Sn2AgPt9 (P4/mmm); DFT (r2SCAN); electric field gradient (EFG) V_zz at silver nuclei: 0.87 ×10²¹ V/m²; electric field gradient asymmetry η at the silver nucleus: 0.00; electric field gradient (EFG) V_zz at tin nuclei: -0.84 ×10²¹ V/m²; electric field gradient asymmetry η at the tin nucleus: 0.00
lithium caesium sulphate (Pnma), missing Cs atom, at the allowed chemical potentials that minimize its formation energy; r²SCAN with HSE06 band edges (remark: further charges may be stable; The perfect crystal gains by a distortion that a defect or a carrier set off in another calculation, so it is probably unstable at 0 K, and these numbers are for the undistorted form); formation energy at the VBM for charge state 0: 1.05 eV; formation energy at the VBM for charge state -1: 2.76 eV
Zn2Rh3Fe (P4/mmm); DFT (r2SCAN); average QTAIM atomic volume of Fe: 10.0 Å3; average QTAIM atomic volume of Rh: 16.3 Å3; average QTAIM atomic volume of Zn: 10.6 Å3
Pt5InSi (P4/mmm); DFT (r2SCAN); mean net atomic charge of Pt from Bader analysis: -0.56 e; mean net atomic charge of In from Bader analysis: 1.16 e; mean net atomic charge of Si from Bader analysis: 1.65 e
LaBaF5 (P4/mmm); DFT (r2SCAN); ratio of bulk modulus to shear modulus: 2.18; longitudinal acoustic velocity: 4.91 km s⁻¹; shear-wave speed c_s: 2.62 km s⁻¹; mean sound velocity v_m: 2.93 km s⁻¹; Debye temperature: 349 K; glass limit of κ_lat: 0.91 W m-1 K-1
Mg5TiO4(BO3)2 (Pmc21); DFT (r2SCAN); electron effective mass for density of states calculations: 11 m0; CB effective density of states at 300 K: 9e+20 cm^-3; splitting between the lowest and second-lowest conduction bands: 0.00 eV; m_h*: 2.3 m0; valence-band density-of-states effective mass: 6.3 m0; N_v at 300 K: 4e+20 cm^-3
21R-carborundum, B incorporated on the Si sublattice, site 3a: 0 0 0.24; r²SCAN with HSE06 band edges (remark: further charges may be stable); no. of unpaired e⁻ (charge 0): 1; no. of unpaired e⁻ (charge -1): 0.00
In4RhBa (Pmma); DFT (r2SCAN); unscreened Drude plasma energy: 3.45 eV; minimum principal-axis bare plasma energy ħω_p,min: 2.87 eV; lowest bulk plasmon energy: 11.49 eV; negative of the ratio of the real to the imaginary part of the permittivity at 633 nm: 0.20; total solar absorptance of an opaque surface: 41 %; T_lum (film thickness 10 nm): 21 %
NbVC2 (R-3m); PET-OMat-S (machine-learned potential); V/N: 10.3 Å³ per atom
AgCaSb (P63mc), at a temperature of 300 K; r²SCAN+rVV10; size of cubic forces relative to harmonic forces in per cent for classical thermal motion: 22; four-phonon scattering as a percentage of all scattering of heat-carrying phonons: 18; percentage contribution of tunneling to thermal conductivity: 7
AlMoNbTi (P4mm); hybrid DFT (HSE06); frequency of the lowest Γ-point optical mode (negative values denote imaginary frequencies): 154.1 1/cm
aluminium orthovanadate (P63mc), conduction-band electrons; HSE06 + SOC; Seebeck coefficient (1e+18 cm⁻³ doping, 300 K): -717 uV/K; Seebeck coefficient (1e+19 cm⁻³ doping, 300 K): -519 uV/K; Seebeck coefficient (1e+20 cm⁻³ doping, 300 K): -322 uV/K; Seebeck coefficient (1e+21 cm⁻³ doping, 300 K): -137 uV/K
CoAgCs2I5Cl (Cm); DFT-PBEsol; V/N: 36.1 Å³ per atom
Bi2Fe4O9 (Pbam); DFT (r2SCAN); G-modulus: 45 GPa; E: 115 GPa
Bi2Pd4Zr3As2 (I-42m); PET-OMAD-S (machine-learned potential); G_H: 33.20 GPa; aggregate Young's modulus Y (VRH): 90.11 GPa; elastic stiffness constant C11: 135.7 GPa; elastic stiffness constant C12: 82.13 GPa; elastic stiffness constant C13: 92.13 GPa; elastic stiffness constant C33: 145.9 GPa
RuPdAg2F8 (P-1); DFT (r2SCAN); average self-force constant of Ag: 58 N/m; average self-force constant of Pd: 326 N/m; average self-force constant of Ru: 660 N/m; average self-force constant of F: 126 N/m
Co5Cr(010) slab (Cm), thickness t = 7.4 Å; MEAM (force field); specific surface energy: 2.00 J m-2
PtGeSe4 (C2/m), at a temperature of 600 K; r²SCAN+rVV10; frequency at 50% cumulative lattice thermal conductivity: 58 1/cm; frequency at 90% cumulative lattice thermal conductivity: 118 1/cm
C16H16N2OS (P-1); r²SCAN+rVV10; absolute value of the nuclear quadrupole coupling constant of sulfur: 34.3 MHz; highest-frequency S NQR line: 18.8 MHz
bixbyite diindium trioxide (Ia-3), Na incorporated on the In sublattice, 24d site (0.28, 0, 0.25); r²SCAN with HSE06 band edges (remark: further charges may be stable); 0–0 transition energy for electron capture starting from charge state -1: 1.01 eV; Franck–Condon relaxation energy on electron trapping by the -1 charge state: 0.85 eV; mean energy of the phonons coupled to electron capture by a center of charge -1: 45 meV; Huang–Rhys factor (lower bound) for electron capture in the -1 charge state: 18.9; classical nonradiative multiphonon (NMP) barrier for electron capture in charge state -1: 0.01 eV
NiTaTe2 (Pmna); r²SCAN+rVV10; ρλ along the worst axis: 92.0 ×10⁻¹⁶ Ω m²
La5Si3 (P63/mcm); DFT (r2SCAN); intraband plasma frequency: 1.81 eV; rms electron group velocity at E_F: 2.33 ×10⁵ m/s; ρ_0 × λ: 38.1 ×10⁻¹⁶ Ω m²; plasma frequency along the direction where it is lowest: 1.56 eV; maximum plasma energy ħω_p: 2.24 eV; ρλ along the most favorable axis: 25.0 ×10⁻¹⁶ Ω m²
Ti3NbSn2 (Cmmm); DFT (r2SCAN); absorption cross section per unit volume of a small sphere in water from 400 to 700 nm: 14 μm²/μm³; absorption cross section per unit volume of a small sphere in water from 700 to 1350 nm: 4.3 μm²/μm³
ScBiLi4O6 (C2); hybrid DFT (HSE06); calculated VBM–CBM gap: 3.65 eV